Simulation summary

Crystal & Symmetry & Case & Method & Remark & Result \\
\hline
La-Pt-Al compound La$_6$Pt$_{13}$Al$_4$ & Im$\bar{3}$m & - & r²SCAN & - & imaginary dielectric function ε$_2$ (interband only) at 0.5 eV 40; imaginary dielectric function ε$_2$ (interband only) at 0.75 eV 42; imaginary dielectric function ε$_2$ (interband only) at 1 eV 56; imaginary dielectric function ε$_2$ (interband only) at 1.25 eV 49; imaginary dielectric function ε$_2$ (interband only) at 1.5 eV 33; imaginary dielectric function ε$_2$ (interband only) at 2 eV 18 \\
Fe8Co2Si & C2/m & (110) surface & r²SCAN & - & surface energy σ 2.6 J m⁻² \\
La3ZnN & Pm-3m & - & r2SCAN+rVV10 & - & occupation n_5d per La atom 2.1; occupied La 5d band centre relative to E$_F$ -1.36 eV; occupation n_4f per La atom 0.2; occupied La 4f band centre relative to E$_F$ -1.79 eV; occupation n_3d per Zn atom 10; occupied Zn 3d band centre relative to E$_F$ -6.50 eV \\
Mg-Cu-Ga compound Mg$_2$CuGa$_4$ & P4/mmm & - & r²SCAN & - & ΔH$_f$ -0.1 eV atom⁻¹ \\
BaZnAs (barium zinc arsenide) & C2/m & - & r2SCAN+rVV10 & - & Ba 5d partial density of states at the Fermi level per eV per Ba atom 0.090; Zn 3d partial density of states at the Fermi level per eV per Zn atom 0.001; As 4s partial density of states at the Fermi level per eV per As atom 0.005; As 4p partial density of states at the Fermi level per eV per As atom 0.031 \\
CH3N3O2S & P-1 & +3% uniaxial strain along [001], other dimensions held & r2SCAN+D3(BJ) & doubtful & conduction-band effective mass 4.71 m₀ \\
Ca$_2$N/6H-SiC(000$\bar{1}$) Schottky junction & - & - & r2SCAN with HSE06 band edges & this method failed its lab check & barrier height Φ$_{Bn}$ 2.68 eV; barrier height Φ$_{Bp}$ 0.23 eV \\
MgBe$_2$ZnSe$_4$ (magnesium beryllium zinc selenide) & P$\bar{4}$2m & - & EV93 & - & conduction-band effective mass 0.25 m₀ \\
Ru-Co-Ni compound Ru$_3$Co$_4$Ni & Pm & - & SOGGA & - & electronic density of states near the Fermi level (within about 0.2 eV) 1.399 states/eV per atom; electron spin polarization in an energy window around E$_F$ -15.52 %; largest local magnetic moment (spin contribution) 1.276 μB \\
Li$_2$NiTiO$_4$ (lithium nickel titanium oxide) & P2/c & temperature: 300 & Boltzmann equation in PET-OMat, on a structure that the potential relaxed and DFT didn't & - & fractional contribution of the wave-like channel to κ$_{ph}$ at T = 300 K from the BTE using a machine-learning potential (MLP) 19.77 %; MLIP-BTE ratio of four-phonon to total scattering for heat-conducting modes at T = 300 K 23.2 %; phonon mean-free-path at a normalised accumulated thermal conductivity of 0.5 at 300 K (Peierls–Boltzmann equation, ML interatomic potential) 18.9 nm; MLIP lattice thermal conductivity in the a direction at 300 K from the phonon BTE 4.69 W/(m·K); b-axis lattice thermal conductivity at 300 K (machine-learned interatomic potential, phonon BTE) 3.42 W/(m·K); lattice thermal conductivity along [001] at 300 K obtained by solving the BTE with MLIP force constants 4.83 W/(m·K) \\
SrLaPSe & R3m & - & GGA-PBEsol & - & frequency of the lowest Γ-point optical mode (negative values denote imaginary frequencies) 97.40 cm^-1 \\
Y$_4$Sb$_2$Te & I$\bar{4}$2d & - & r2SCAN+rVV10 & - & mean net atomic charge of Y from Bader analysis 1.45 e; mean net atomic charge of Sb from Bader analysis -2.04 e; mean net atomic charge of Te from Bader analysis -1.71 e \\
Sr2GeF8 & C2/m & - & r²SCAN & - & occupation n_4s per Ge atom 0.5; centroid of the occupied Ge 4s PDOS (E$_{VBM}$ = 0) -7.25 eV; occupation n_4p per Ge atom 0.7; centroid of the occupied Ge 4p PDOS (E$_{VBM}$ = 0) -4.55 eV; occupation n_2p per F atom 5.7; centroid of the occupied F 2p PDOS (E$_{VBM}$ = 0) -1.90 eV \\
ZrSiO4 & I41/amd & N on O's site & r2SCAN with HSE06 band edges & - & trap level E$_t$ − E$_v$ (+1/+2) 0.99 eV; trap depth E$_c$ − E$_t$ (+1/+2) 5.46 eV; trap level E$_t$ − E$_v$ (0/+1) 1.19 eV; trap depth E$_c$ − E$_t$ (0/+1) 5.26 eV \\
jadeite (NaAlSi$_2$O$_6$) & - & (11$\bar{1}$) slab, terminated by NaO over SiO & r²SCAN & - & surface energy σ 1.4 J m⁻² \\
NiPaF$_6$ (nickel protactinium fluoride) & Fm$\bar{3}$m & - & HSE06 & - & theoretical minimum vertical gap between the valence and conduction bands 3.80 eV \\